{"formula": "CdZnAl4O8", "sg": "F-43m", "xc": "HSE", "theoretical band gap [eV]": 5.1}
{"formula": "Zn3SnF8", "sg": "Cm", "xc": "HSE", "theoretical band gap [eV]": 5.0}